First-principles data

PET-OMAD-S (machine-learned potential) predicts that zincblende beryllium selenide (BeSe) has a mean linear thermal expansivity at 300 K of 7.075 ×10⁻⁶ K⁻¹, a Grüneisen parameter at 300 K of 0.830, a Cp(300 K) of 39.66 J/(mol K) and an absolute entropy at 298.15 K of 43.80 J/(mol K).
PBEsol predicts that CdKP (space group P4/nmm, No. 129) has a min. optical phonon freq. at Γ (imag. as negative) of 90.51 cm-1, a mean linear thermal expansivity at 300 K of 21.28 ×10⁻⁶ K⁻¹, a linear thermal expansion coefficient perpendicular to the c axis at 300 K of 21.27 ×10⁻⁶ K⁻¹, a linear thermal expansion coefficient parallel to the c axis at 300 K of 21.30 ×10⁻⁶ K⁻¹, a Grüneisen parameter at 300 K of 1.323 and a Cp(300 K) of 73.38 J/(mol K).
r2SCAN+U, harmonic predicts that Sr2MnFeO6 (space group Fm-3m) has a ratio of upper to lower edge of the lowest phonon band gap (r2SCAN+U, 1 if no gap) of 1.11, a phonon zero-point energy EZP from r2SCAN with a Hubbard U correction of 53.5 meV atom⁻¹, a vibrational entropy at 298 K (r2SCAN+U) of 221 J/(mol K) and an octahedral tilt mode frequency (r2SCAN+U, negative if imaginary) of 95 cm-1.
PET-OMAD-S (machine-learned potential) predicts that 2H-copper indium oxide (CuInO2) (space group P63/mmc, No. 194) has a min. optical phonon freq. at Γ (imag. as negative) of 30.18 cm-1, a mean linear thermal expansivity at 300 K of 2.363 ×10⁻⁶ K⁻¹, a linear thermal expansion coefficient perpendicular to the c axis at 300 K of -2.429 ×10⁻⁶ K⁻¹, a linear thermal expansion coefficient parallel to the c axis at 300 K of 11.95 ×10⁻⁶ K⁻¹, a Grüneisen parameter at 300 K of 0.361 and a Cp(300 K) of 80.96 J/(mol K).